First-principles data

crystal	symmetry	functional	result
NbW2Te2Se4	P3m1	r²SCAN+rVV10	sizes of spin moments (with spin-orbit coupling, Nb) 0.33 μB; net spin moment (with spin-orbit coupling) 0.83 μB per formula unit
Mn2PuSe4	Cmcm	r2SCAN meta-GGA	sizes of spin moments (with spin-orbit coupling, Mn) 4.21 μB; sizes of spin moments (with spin-orbit coupling, Pu) 4.61 μB; net spin moment (with spin-orbit coupling) 13.84 μB per formula unit
UPdIn	P-62m	r2SCAN meta-GGA	sizes of spin moments (with spin-orbit coupling, U) 2.32 μB
Mn2 Ni1 Te3	No. 11	r²SCAN+rVV10	sizes of spin moments (with spin-orbit coupling, Ni) 0.53 μB; sizes of spin moments (with spin-orbit coupling, Mn) 4.03 μB
Am1 Cs3 O6 Sb2	No. 164	r2SCAN meta-GGA	sizes of spin moments (with spin-orbit coupling, Am) 5.27 μB; net spin moment (with spin-orbit coupling) 5.82 μB per formula unit
Ca2 Cl2 Ni1 O10 Te4	No. 2	r²SCAN+U	sizes of spin moments (with spin-orbit coupling, Ni) 1.67 μB; net spin moment (with spin-orbit coupling) 2.00 μB per formula unit
Cl6 H8 P2 Pu1	No. 225	r²SCAN+rVV10	sizes of spin moments (with spin-orbit coupling, Pu) 3.67 μB
Cu1 Ge1 Yb1	No. 194	r2SCAN meta-GGA	sizes of spin moments (with spin-orbit coupling, Yb) 0.23 μB